Compound & Symmetry & System & Method & Remark & Result & experimental value \\
\hline
Pm-3m VRh3(111) on I-42d CuPN2(100) & - & - & r²SCAN+rVV10 & this method failed a lab check: work of separation & interfacial work of separation 3.24 J/m2 & - \\
AgAl$_{5}$S$_{8}$ & F-43m & - & r²SCAN & - & bulk modulus B$_{0}$ 92 GPa & - \\
VP$_{4}$O$_{12}$ & C2/c & - & r²SCAN+U & - & E above hull 38 meV per atom; ρ 2.93 g/cc & - \\
Pd$_{3}$Ga$_{2}$ & R-3m & - & r²SCAN & - & DOS at the Fermi level 0.18 per eV per atom & - \\
SrLaBi$_{2}$S$_{6}$ & P2$_{1}$/c & (011) facet, S-terminated, with S and Bi beneath, from the bulk band edges & HSE & - & surface ionization potential 5.35 eV & - \\
Cd$_{2}$ZnSe$_{2}$S & Cmc2$_{1}$ & holes & r²SCAN with spin–orbit coupling & - & 600 K Seebeck coefficient when doped to 1e+18 carriers per cubic centimeter 612 uV/K; 600 K Seebeck coefficient when doped to 1e+19 carriers per cubic centimeter 415 uV/K; 600 K Seebeck coefficient when doped to 1e+20 carriers per cubic centimeter 231 uV/K; 600 K Seebeck coefficient when doped to 1e+21 carriers per cubic centimeter 95 uV/K & - \\
GdSn$_{3}$ & Pm-3m & - & r²SCAN & - & largest local spin moment inside an integration sphere 7.13 μB & - \\
ZnIn4Ga & I422 & - & r²SCAN & - & interband ε$_{2}$ at 0.5 eV 279; interband ε$_{2}$ at 0.75 eV 127; interband ε$_{2}$ at 1 eV 69; interband ε$_{2}$ at 1.25 eV 49; interband ε$_{2}$ at 1.5 eV 35; interband ε$_{2}$ at 2 eV 17 & - \\
zinc blende beryllium telluride & - & fluorine-for-tellurium substitution & r²SCAN with HSE06 band edges & - & number of unpaired spins in charge state +1 0.00; number of unpaired spins in charge state 0 1; number of unpaired spins in charge state -1 0.00; number of unpaired spins in charge state -2 1 & - \\
Ni2ZnB & C2/m & - & r²SCAN & - & unscreened plasma energy of the conduction electrons 4.75 eV; lowest bare plasma energy over all polarisations 3.21 eV; energy of the lowest-lying plasmon 14.30 eV; Q$_{LSP}$ (−ε′/ε″) at 633 nm 0.01; α$_{s}$ (opaque sample) 42 %; T$_{lum}$ (film thickness 10 nm) 30 % & - \\
Ba$_{3}$Cu$_{2}$Au$_{4}$ & C2/m & - & r²SCAN & - & shortest Cu–Au distance 2.58 angstrom; shortest Ba–Au distance 3.38 angstrom & - \\
LaZn (111) grown on Sc$_{2}$C (0001) & - & - & r²SCAN+rVV10 & - & d$_{min}$ (film–substrate) 2.76 angstrom; ΔΦ (film relative to the substrate) -0.87 eV & - \\
Ba$_{2}$SrB$_{2}$O$_{6}$ & R-3m & - & GGA-PBEsol & - & calculated E$_{g}$ (direct) 3.609 eV & - \\
Zr$_{3}$Ti$_{2}$Al$_{4}$ & C2/m & - & r²SCAN & - & bulk modulus B$_{0}$ 106 GPa & - \\
Na$_{2}$CdBr$_{4}$ & Cmmm & rubidium-for-sodium substitution, 1 in 8 & r²SCAN+rVV10 & - & calculated maximum gap around the Fermi energy 3.705 eV; calculated electronic gap between occupied and empty levels 3.705 eV & - \\
InBS$_{3}$ & Cc & - & r²SCAN+rVV10 & - & ρ 3.61 g/cc; energy relative to competing phases 36 meV per atom; energy of cohesion 4.23 eV/atom & - \\
MnPt$_{5}$Cu$_{2}$ & I4/mmm & - & r²SCAN & - & small-sphere absorption in water over the 400–700 nm range 13 μm²/μm³; small-sphere absorption in water over the 700–1350 nm range 3.3 μm²/μm³ & - \\
V$_{12}$Au$_{3}$Al & Pmmm & - & r²SCAN & - & bulk modulus B$_{0}$ 148 GPa & - \\
Zr$_{4}$BN$_{3}$ & Pm-3m & at 8 GPa & r²SCAN+SOC & - & mean density of states in a window of roughly ±0.2 eV centred on E$_{F}$ 0.292 states/eV per atom & - \\
halite (common salt) & - & - & AFQMC on cohesion (with the RPA's size correction) & - & cohesive energy from auxiliary-field quantum Monte Carlo 3.38 eV/atom; relative correlation contribution to the cohesive energy 25 % & cohesive energy = 153 kcal/mol \\
Cs2AuO2 & I4/mmm & - & r²SCAN+rVV10 & - & modulus of the Au atomic spin moment with SO coupling 0.23 μB; modulus of the O atomic spin moment with SO coupling 0.33 μB & - \\
SrSc$_{5}$Al$_{3}$ & P6$_{3}$/mcm & - & r²SCAN & - & average net Bader charge per Sr atom 1.01 e; average net Bader charge per Sc atom 1.20 e; average net Bader charge per Al atom -2.34 e & - \\
Sr$_{3}$Te$_{4}$O$_{11}$ & P-1 & electrons & HSE06 with spin–orbit coupling & - & maximum power factor per unit relaxation time (PF/τ) at 300 K 7.3 ×10¹⁰ W/(m K² s); maximum power factor per unit relaxation time (PF/τ) at 600 K 8.4 ×10¹⁰ W/(m K² s); maximum power factor per unit relaxation time (PF/τ) at 900 K 8.1 ×10¹⁰ W/(m K² s) & - \\
Ba$_{2}$Cu$_{2}$In & Immm & - & r²SCAN & - & cell volume per atom 28.2 Å^3/atom & - \\
Ti$_{4}$W & P2$_{1}$/m & - & r²SCAN+SOC & - & mean density of states in a window of roughly ±0.2 eV centred on E$_{F}$ 1.234 states/eV per atom & - \\
CsK4H5 & C2/m & -1% biaxial strain in the (001) plane & GW (G0W0@PBEsol) & - & calculated E$_{g}$ (direct) 5.090 eV & - \\
SrCaCr(PO$_{4}$)$_{2}$ & P-1 & - & r²SCAN+U & - & cell volume per atom 12.7 Å^3/atom & - \\
Li$_{2}$AuSb & F-43m & - & r²SCAN & - & shear modulus G 25.2 GPa; Young's modulus 66.5 GPa; negative ratio of transverse to axial strain 0.32; ρ 7.85 g/cc; bulk modulus of elasticity 60.9 GPa; A^U 5.8 & - \\
CuPtAl3 & P2/c & 2 + 2 superlattice & HSE & - & ΔH$_{f}$ -0.69 eV/atom & - \\
LaNiIrGa$_{2}$ & P4/nmm & - & r²SCAN & - & shortest Ni–Ga distance 2.42 angstrom; shortest Ir–Ga distance 2.51 angstrom; shortest La–Ir distance 3.21 angstrom & - \\
Sr$_{13}$Y$_{6}$F$_{43}$ & R3 & - & r²SCAN & - & electron density-of-states effective mass 0.61 m_0; effective density of states in the conduction band at 300 K 1.2e+19 per cm³; energy offset of the next same-spin conduction band 0.87 eV; energy of the opposite-spin conduction band minimum above the CBM 0.70 eV; hole effective mass m$_{p}$* 21 m_0; valence band DOS mass 6.1 m_0 & - \\
ordered Mg$_{0.25}$Cd$_{0.75}$Se & P-43m & - & HSE & - & calculated smallest direct gap 2.04 eV & - \\